Calculated properties

## FeCo2Se3 (P21/m), double counting: fixed, kelvin: 600
PBEsol+DMFT at 600 K with a fixed double counting results
spectral weight on magnetic ions normalised to the total at the poorer edge of the DMFT energy gap, assigned 0 if there is no gap or a broad band sets it: 0.00 %

## Cr2TaC2P (P63/mmc), j: 0.35, double counting: fixed, bands: r2scan, kelvin: 600
r2SCAN+DMFT at 600 K with J = 0.35 eV and a fixed double counting results
spectral weight on magnetic ions normalised to the total at the poorer edge of the DMFT energy gap, assigned 0 if there is no gap or a broad band sets it: 0.00 %